Calculated properties

We ran r²SCAN+rVV10 on CeLaTl2S4 [P2/m] and found that its conduction-band effective mass along b is 3.9 m_0, its conduction-band effective mass at 2° from the c axis is 5.5 m_0 and its conduction-band effective mass 2° off the bc-plane normal is 7.0 m_0.

We ran r²SCAN with HSE06 band edges on N_O in GaSr2BaO4F [I4/mcm] and found that its ZPL position for electron capture by a center of charge 0 is 3.06 eV, its reorganization energy for electron capture by the q = 0 defect is 0.99 eV, its mean phonon energy ħω for electron capture at q = 0 is 46 meV, its HR factor S, lower limit (e⁻ capture, charge state 0) is 21.4 and its emission peak energy for radiative electron capture in charge state 0 is 2.07 eV.